DFT results

Within GGA-PBEsol, GaNiZr$_4$ (P4/mcc) is found to have a volume of the unit cell of 225.3 Å³ and a number of atoms in the cell of 12.
Within GGA-PBEsol, TaRu3In2 (P4/mmm) is found to have a unit-cell volume of 95.58 Å³ and a number of atoms in the cell of 6.
Nb$_3$S$_5$ (Cm) was studied in GGA-PBE, where its unit cell volume (32 atoms) equals 609.9 Å³.
Within PET-MAD-S 1.6 (machine-learned potential), Ti2WAl2 (P4/mbm) is found to have a unit cell volume (10 atoms) of 157.0 Å³.